DFT results

Calculations on monoclinic ordered PbSi0.5Ge1.5 (Cm) with LDA yield a mean atomic volume of 25.9 Å3/atom. Calculations on rhombohedral Pb3CdSe2Te2 (R-3m) with PET-OMAD-S (machine-learned potential) yield a mean atomic volume of 29.1 Å3/atom. Calculations on orthorhombic LaAsS (Pnma) with r2SCAN yield a mean atomic volume of 24.0 Å3/atom. Calculations on trigonal ScPd2CuGa2 (P-3m1) with r2SCAN+D3(BJ) yield a mean atomic volume of 15.2 Å3/atom. Calculations on orthorhombic SrLaFe3O7 (Cmm2) with r2SCAN+U yield a mean atomic volume of 14.7 Å3/atom. Calculations on hexagonal Y2Co3Ga (P63/mmc) with r2SCAN yield a mean atomic volume of 16.6 Å3/atom. With r2SCAN, we obtain for MgCdC2N4 (R-3m) (1 + 1 superlattice) a mean atomic volume of 12.1 Å3/atom. Calculations on monoclinic MgCd2ZnSO3 (Pm) with PBEsol yield a mean atomic volume of 15.6 Å3/atom.